With DFT-r2SCAN, we obtain for tetragonal intermetallic NbRu2Al (space group P4/mmm, #123) a unit-cell volume of 58.54 Å³ and a number of atoms in the cell of 4.

With optB86b-vdW, we obtain for trigonal Mg2CdZn3S6 (magnesium cadmium zinc sulfide) (space group P3m1, #156) a unit-cell volume (12 atoms) of 259.5 Å³.